## monoclinic tungsten(IV) oxide
r2SCAN+U, corrected for spin-orbit coupling results
computed band gap: 0.76 eV

## strontium copper silver arsenide (Sr₃CuAg₂As₃) (space group R32, no. 155), at 4 gigapascals
HSE06 results
computed band gap: 0.00 eV

## Na3Ca2MoO6 (space group C2/m)
r2SCAN+U results
computed band gap: 1.60 eV

## SbOBr (space group C2/m)
r2SCAN+rVV10 results
computed band gap: 2.00 eV

## Sc3Al5O12 (space group Ia-3d)
HSE06 results
computed band gap: 5.84 eV

## Na₂Zn₃Se₄O₁₂ (space group C2/c, no. 15)
HSE06 results
computed band gap: 5.12 eV

## Al6TeSe2S3 (space group P3m1), on the lattice of Ga6TeSe2S3
HSE06+D3 results
computed band gap: 1.18 eV

## strontium mercury protactinium chloride (SrHgPaCl₆) (space group P3̄1c, no. 163)
HSE06 results
computed band gap: 2.98 eV

## scandium indium aluminum nitride (Sc₄InAlN₂) (space group P6̄m2, no. 187)
r2SCAN results
computed band gap: 0.00 eV

## monazite-type calcium selenate (space group P2₁/c, no. 14)
HSE06 results
computed band gap: 5.85 eV

## Ag-Cu-Al compound AgCu₃Al₄ (space group Cmmm, no. 65)
HSE12s+SOC results
computed band gap: 0.00 eV

## VO₉H₄P₂ (space group P4/ncc, no. 130)
HSE06 results
computed band gap: 4.12 eV